First-principles data

[r2SCAN] Fe3Co2Ir3 (R-3m, #166): volume per atom = 13.1 A^3/atom